Simulation summary

triclinic Sr2PO3F3 (space group No. 1)
functional: r2SCAN meta-GGA
unit cell volume (Z = 2): 252.4 Å³

trigonal Al6OsReU4 (space group No. 164)
functional: rVV10
cell volume: 224.7 Å³
number of atoms in the cell: 12